hybrid DFT (HSE06) run on orthorhombic Ga3AlPSb3 (Pmm2) finished: volume of the unit cell = 213.1 Å³, number of formula units Z = 1, volume per atom = 26.64 Å³
rev-vdW-DF2 run on trigonal InGaSSe (P3m1) finished: unit cell volume = 102.4 Å³, number of formula units Z = 1